CaGa2O4 (P21/c), Co on Ga's site by r²SCAN, against HSE06's band edges -> defect donor level below the conduction band edge 3.03 eV, acceptor ionization energy 3.37 eV, min(E$_T$ − E$_V$, E$_C$ − E$_T$) for the deepest defect level 1.85 eV
Mn$_2$Fe$_2$PdPt (P2/m, monoclinic), at the lattice parameters of Mn$_2$Fe$_2$PdNi by PBEsol (remark: doubtful) -> calculated band-gap energy 0.00 eV
WNbO$_4$ (I4$_1$md, tetragonal) by AM05+U -> DOS within ~0.4 eV of E$_F$ 0.336 states/eV per atom
InGaP$_2$(112) [zincblende (110)]/SrTe(100) by r²SCAN+rVV10 -> work of separation 0.39 J m-2, shortest interatomic distance across the interface 2.99 Å, interface dipole (ID) 0.92 eV
Ca4ZnAl3 (Pmm2) by r2SCAN -> ρλ along the worst axis 67.8 ×10⁻¹⁶ Ω m²
Cs$_3$LiU$_2$Se$_6$ (C2/m, monoclinic) by r²SCAN+rVV10 -> heat of formation -1.57 eV/atom
NaZnSeH (R-3m), -1.5% biaxial strain in the (11-20) plane by PET-OMAD-S (machine-learned potential) -> strain energy 1.612 meV atom⁻¹, average in-plane normal stress (+ tensile, − compressive) -0.967 GPa
MgNbIrZn (F$\bar{4}$3m, cubic) by PBEsol -> heat of formation -0.32 eV/atom
ScHf$_2$Si$_2$ (P4/mbm, tetragonal) by r2SCAN -> interband ε$_2$ at 0.5 eV 44, interband ε$_2$ at 0.75 eV 36, interband ε$_2$ at 1 eV 32, interband ε$_2$ at 1.25 eV 27, interband ε$_2$ at 1.5 eV 20, interband ε$_2$ at 2 eV 20
LaGdOs$_2$P$_2$O$_2$ (P4mm, tetragonal) by r2SCAN -> magnitude of C$_Q$(Gd) 350 MHz, highest pure quadrupole resonance frequency of gadolinium 175 MHz, principal component of the electric field gradient at the oxygen site -0.97 ×10²¹ V/m², O quadrupolar asymmetry parameter η$_Q$ 0.01, magnitude of C$_Q$(O) 0.603 MHz, highest pure quadrupole resonance frequency of oxygen 0.181 MHz
LaZnPN (R3m, rhombohedral) by SOGGA -> mean atomic volume 18.9 Å³/atom
ZnTi$_4$N$_3$ (P6$_3$/mmc, hexagonal) by r2SCAN -> ρλ along the worst axis 20.9 ×10⁻¹⁶ Ω m²
Mg$_8$IrSn$_2$ (Immm, orthorhombic) by r2SCAN (remark: metallic, and in good metals electrons carry most of the heat) -> bulk/shear modulus ratio 2.21, longitudinal speed of sound 4.36 km s⁻¹, v$_t$ 2.32 km s⁻¹, average acoustic velocity 2.59 km s⁻¹, θ$_{Debye}$ 279 K, minimum lattice thermal conductivity κ$_{min}$ 0.65 W m-1 K-1
K4Ag3Br10 (I4/mmm) by r²SCAN+rVV10 -> interband ε$_2$ at 0.5 eV 23, interband ε$_2$ at 0.75 eV 14, interband ε$_2$ at 1 eV 4.7, interband ε$_2$ at 1.25 eV 2.4, interband ε$_2$ at 1.5 eV 2.1, interband ε$_2$ at 2 eV 1.2
Cu(100)/CaZnF$_4$(001) interface by r²SCAN+rVV10 with HSE06 band edges (remark: this method failed a lab check: a barrier's change between two metals on one substrate) -> n-type SBH 1.44 eV, p-type SBH 6.38 eV
ScCo3Zn9 (C2/m) by r2SCAN -> ρλ along the worst axis 25.0 ×10⁻¹⁶ Ω m², degree of transport spin polarisation 42 %
YScInAl (P4mm) by r2SCAN -> real dielectric function ε$_1$(633 nm) -0.96, imaginary part of the dielectric function at 633 nm 25
Th8HfS17 (C2/m) by r2SCAN -> Th 6d projected DOS at the Fermi level (states/eV per Th atom) 0.34, Th 5f projected DOS at the Fermi level (states/eV per Th atom) 0.25, Hf 5d projected DOS at the Fermi level (states/eV per Hf atom) 1.25, S 3p projected DOS at the Fermi level (states/eV per S atom) 0.020
ScSr2TeO6 (R-3, No. 148) by r2SCAN -> interband ε$_2$ at 0.5 eV 0.00, interband ε$_2$ at 0.75 eV 0.00, interband ε$_2$ at 1 eV 0.00, interband ε$_2$ at 1.25 eV 0.00, interband ε$_2$ at 1.5 eV 0.00, interband ε$_2$ at 2 eV 0.00
HfIr$_6$Sn (Amm2, orthorhombic) by r2SCAN -> mean atomic volume 15.4 Å³/atom
RaMo$_2$TeO$_9$ (P2$_1$, monoclinic) by HSE06 -> calculated band-gap energy 4.11 eV
V$_2$O$_3$F$_3$ (P1, triclinic) by r²SCAN+U -> effective density of states for holes at T = 300 K 9.9e+20 cm⁻³, energy separation to the next valence band of the same spin 0.01 eV, ΔE to VB top of opposite spin 1.53 eV
PtGaO$_4$ (I4$_1$md, tetragonal) by r2SCAN -> vibrational contribution to the free energy at 50 K 75 meV atom⁻¹, vibrational contribution to the free energy at 100 K 74 meV atom⁻¹, vibrational contribution to the free energy at 200 K 67 meV atom⁻¹, vibrational contribution to the free energy at 298 K 53 meV atom⁻¹, vibrational contribution to the free energy at 600 K -23 meV atom⁻¹, vibrational contribution to the free energy at 1000 K -178 meV atom⁻¹
Al$_2$Si$_{13}$P$_2$S$_2$ (P$\bar{4}$m2, tetragonal) by HSE06+D3 -> mean atomic volume 19.9 Å³/atom
Sr$_5$PbO$_6$ (C2/m, monoclinic) by r²SCAN shifted to the HSE06 gap -> direct-transition absorption onset at α = 1 × 10⁴ cm⁻¹ 4.24 eV, calculated absorption threshold measured from the band-gap energy 0.06 eV, direct-transition absorption onset at α = 10 × 10⁴ cm⁻¹ 4.38 eV, direct-transition absorption coefficient α(589 nm) 0.00 per μm, ideal solar cell efficiency for a 0.5 μm thick absorber with direct absorption only 0.0 %
Zr$_4$AlN$_2$ (P6$_3$/mmc, hexagonal) by r2SCAN -> cohesive energy 6.39 eV/atom, density of states at the Fermi level 0.575 per eV per atom
vertical PtSe$_2$/ZrSe$_3$ heterostructure of monolayers by r²SCAN+rVV10 with HSE06 band edges -> conduction band lineup (top layer measured from the bottom layer) 0.488 eV
In$_4$Ni$_4$BiSb$_3$ (P$\bar{4}$3m, cubic) by HSE06 -> heat of formation -0.19 eV/atom
HfZr$_2$Ir (I$\bar{4}$2m, tetragonal) by r2SCAN -> total m$_s$ (with SOC) 0.27 μB per formula unit
TiMnPd$_{14}$ (P4/mmm, tetragonal) by r2SCAN -> mean Ti Bader volume 9.4 Å^3, mean Mn Bader volume 10.6 Å^3, mean Pd Bader volume 15.6 Å^3
rhombohedral PrZnPO by r2SCAN -> hole Fröhlich coupling constant 0.938, polaron binding energy for holes 46 meV, m* (hole polaron) 0.57 m0, effective LO phonon energy ħω_LO 48 meV
FeTeBr$_7$ (P1, triclinic) by r²SCAN+U+rVV10 -> effective electron mass at 5° to the a direction 12 m0, effective mass of electrons at an angle of 20° to [011] 33 m0